DFT results

At the rVV10 level, CdMnSi [No. 129] (remark: not the ground state) shows a cell volume (Z = 2) of 97.43 Å³.

At the DFT-r2SCAN level, ordered Zn0.5Cd0.5Te [No. 115] shows a cell volume of 254.3 Å³, a number of atoms in the cell of 8 and a volume per atom of 31.79 Å³.

At the PET-OMAD-S (machine-learned potential) level, CaCu5 [P6/mmm] shows a cell volume of 86.90 Å³ and a number of atoms in the cell of 6.

At the r2SCAN+rVV10 level, KLi5O3 [No. 129] shows a cell volume (Z = 2) of 172.4 Å³.

According to DFT-r2SCAN, Ta2NbWRu2 [No. 65] has a cell volume of 192.9 Å³ and a number of atoms in the cell of 12.

At the DFT-PBE level, LaEuMg [No. 69] shows a cell volume (Z = 8) of 846.7 Å³.

At the DFT-PBE level, La8In2N5 [No. 65] shows a cell volume of 700.2 Å³ and a number of atoms in the cell of 30.

According to DFT-r2SCAN, SrCaMg4Zn2Sn2 [Amm2] has a cell volume of 501.9 Å³ and a number of formula units Z of 2.